Crystal; Space group; Method; Remark; Result
Cd7 Pt1; Fm3̄m, No. 225; DFT-PBEsol; -; "conventional cell volume (Z = 4) 614.2 Å³; volume per atom 19.19 Å³"
Li1 O2 V1; R3̄m, No. 166; DFT-PBEsol; -; "conventional cell volume (hexagonal axes) 98.52 Å³; number of atoms in the cell 12"
Cu6S5Se; C222; DFT-PBEsol; -; conventional cell volume (Z = 2) 414.2 Å³
Ca1 Ge1 P2 Sn1; R3m, No. 160; rev-vdW-DF2; -; conventional cell volume (hexagonal axes, 15 atoms) 340.1 Å³
Ge2 Hf1 O6 Sr1; F4̄3m, No. 216; r2SCAN+rVV10; -; "conventional cell volume (40 atoms) 479.3 Å³; volume per atom 11.98 Å³"
Au3 In1 Se2; Pmmm, No. 47; PET-OMAD-S (machine-learned potential); doubtful: it relaxed to a cell whose proportions differ from the given one's by over 8%; "conventional cell volume 147.8 Å³; number of formula units Z 1"
Ir3 Mg1 Pt2 Zn4; P4/mmm, No. 123; DFT-r2SCAN; -; conventional cell volume (20 atoms) 280.0 Å³
Cr1 F6 Fr2 Tl1; Fm3̄m, No. 225; r2SCAN+U; -; "conventional cell volume 792.8 Å³; number of atoms in the cell 40; volume per atom 19.82 Å³"
Ag5 Br1 Cl4; I4/mmm, No. 139; DFT-r2SCAN; -; "conventional cell volume 438.6 Å³; number of formula units Z 2"
Hf2Ni2PbSi; P-4m2; SevenNet-0 (machine-learned potential); -; conventional cell volume (Z = 1) 108.3 Å³
Ag1 Ni2 Sn1; Fm3̄m, No. 225; DFT-PBEsol; -; "conventional cell volume 225.7 Å³; number of formula units Z 4"
O4 Pt1 Sr3; Pmma, No. 51; HSEsol; -; conventional cell volume (Z = 2) 245.9 Å³
C3 Mo2 Ti2; C2/m, No. 12; MACE-MPA-0 (machine-learned potential); -; conventional cell volume (Z = 2) 160.8 Å³
O11 Pr2 Te4; C2/c, No. 15; r2SCANh; -; "conventional cell volume (68 atoms) 1064 Å³; volume per atom 15.65 Å³"
Ge1 Mo1 Si2 Ti4; Cmmm, No. 65; DFT-r2SCAN; -; "conventional cell volume 478.0 Å³; number of formula units Z 4"
K1 N2 Na1 O6; Cc, No. 9; r2SCANh; -; "conventional cell volume 542.0 Å³; number of formula units Z 4; volume per atom 13.55 Å³"
P1 Ru1 V1; F4̄3m, No. 216; DFT-r2SCAN; -; conventional cell volume (Z = 4) 176.8 Å³
CaPd2P4; I4/mmm; PET-OMat-S (machine-learned potential); -; conventional cell volume (14 atoms) 269.3 Å³
In4P3As; Cm; DFT-PBE; -; conventional cell volume (16 atoms) 435.4 Å³
LiTaPd2; C2/m; DFT-r2SCAN; -; "conventional cell volume 367.9 Å³; number of formula units Z 6"
Co1 Pt1; Pm3̄m, No. 221; WC; -; "conventional cell volume 26.48 Å³; number of formula units Z 1"
GdIn17As6TeSe35; P1; r2SCAN+rVV10; -; "conventional cell volume 1653 Å³; number of atoms in the cell 60; volume per atom 27.55 Å³"
L12 HfPt3; Pm-3m; DFT-HSE06; -; "conventional cell volume 63.66 Å³; number of atoms in the cell 4; volume per atom 15.92 Å³"
As1 Br1 Hg2; P3m1, No. 156; DFT-PBE; -; "conventional cell volume 136.7 Å³; number of atoms in the cell 4"